{"formula": "La6SbAs2Br6", "sg": "P-31m", "xc": "PET-MAD-S 1.6 (machine-learned potential)", "remark": "doubtful: it includes the strain energy of another functional's geometry", "enthalpy of formation [eV atom⁻¹]": -2.08}
{"formula": "Ti6BeSb2", "sg": "P-62m", "xc": "DFT-r2SCAN", "enthalpy of formation [eV atom⁻¹]": -0.45}
{"formula": "AgFe2Br6Cl2", "sg": "P-1", "xc": "r2SCAN+U+rVV10", "enthalpy of formation [eV atom⁻¹]": -0.57}
{"formula": "Mg2Pd5SnSi2", "sg": "P4/mbm", "xc": "DFT-r2SCAN", "enthalpy of formation [eV atom⁻¹]": -0.59}